crystal, space group, theory, result
lithium ruthenium niobium oxide Li2RuNbO6, P2/c, HSE06, calculated bandgap energy 2.49 eV
AuF2, Cmce, r2SCAN+rVV10, gold 5d occupation number per atom 9.2; band center ε_5d − E_VBM of occupied Au states -2.68 eV; fluorine 2p occupation number per atom 5.6; band center ε_2p − E_VBM of occupied F states -4.73 eV